First-principles data

Calculations on Mg$_{Co}$[0] in CoRuVMg (F-43m) (32-atom cell) with PBEsol+DMFT yield a largest screened d-shell local moment in the paramagnetic phase of 0.135 μB and a largest instantaneous d-shell magnetic moment of 1.870 μB. With r2SCAN+rVV10, we obtain for V$_{3}$NbO$_{10}$ (P-4m2) a calculated E$_{gap}$ of 1.51 eV. Calculations on Ni2ZrSnO6 (R3) with r2SCAN+U and HSE06 yield a maximum squared thickness-shear coupling factor of 3.1 %, a largest thin-film piezoelectric coefficient e$_{31}$,f of 0.85 C/m2 and an energy harvesting figure of merit in the optimum orientation of 5.9 GPa. With r2SCAN meta-GGA, we obtain for LaYPd2In4 (Amm2) an average atomic basin volume of lanthanum from Bader analysis of 22.9 Å^3, an average atomic basin volume of yttrium from Bader analysis of 17.6 Å^3, an average atomic basin volume of palladium from Bader analysis of 23.5 Å^3 and an average atomic basin volume of indium from Bader analysis of 24.0 Å^3. With r2SCAN meta-GGA, we obtain for Pt$_{3}$LaGe (Cmcm) a La-5d N(E$_{F}$) per eV per La atom of 0.53, a La-4f N(E$_{F}$) per eV per La atom of 0.070, a Pt-5d N(E$_{F}$) per eV per Pt atom of 0.27, a Ge-4s N(E$_{F}$) per eV per Ge atom of 0.066 and a Ge-4p N(E$_{F}$) per eV per Ge atom of 0.40. With HSEsol, we obtain for the (100) face of Ni$_{8}$Pt (I4/mmm) (11.2 Å film) a calculated E$_{gap}$ of 0.00 eV. Calculations on Mg2YLuAu4Zn4 (P2/c) (2 + 2 superlattice) with r2SCAN meta-GGA yield an average distance between Y and its 14 nearest neighbours of 3.160 Å and an average distance between Lu and its 14 nearest neighbours of 3.144 Å. With r2SCAN meta-GGA, we obtain for Rh$_{6}$Nb$_{2}$B (Fm-3m) a color coordinate L* of 83, a CIELAB a* (+ red, − green) of 0.00, a CIELAB b* (+ yellow, − blue) of -3 and a chroma (C*$_{ab}$) of 3. Calculations on Y2Co2Cu (Immm) with r2SCAN meta-GGA yield an average Y Bader charge of 1.48 e, an average Co Bader charge of -1.05 e and an average Cu Bader charge of -0.85 e. Calculations on the (010) face of GaScN$_{2}$ (Cm) (8.4 Å film) with HISS yield a conduction band minimum below the vacuum level of 1.91 eV. Calculations on the F$_{i}$–P$_{Si}$ complex in 4H-SiC with HSE06 hybrid DFT yield a metastable E(+/2+) - E$_{VBM}$ of 1.41 eV and a metastable E$_{CBM}$ - E(+/2+) of 1.73 eV. Calculations on NbBi$_{2}$SrO$_{6}$ (R3) with SCAN yield a reflectance at 589 nm of 16.12 %, a refractive index at 589 nm of 2.259, a k (589 nm) of 0.390, a refractive index at 193 nm of 1.885 and a k (193 nm) of 1.720.